First-principles data

Ti$_4$GeSi$_3$ (space group P2$_1$/m, #11), Ge 3d photoelectron line, reference: germanium, in space group 227 by r2SCAN meta-GGA => core-level binding energy referenced to the Fermi level 28.70 eV, binding energy shift ΔE$_B$ -0.66 eV, initial-state contribution to the core-level shift -0.43 eV, core-hole screening contribution to the binding energy shift -0.23 eV
CsZnPuCl6 (space group P312) by r²SCAN+U => E above hull 55 meV/atom, ρ 3.49 g/cc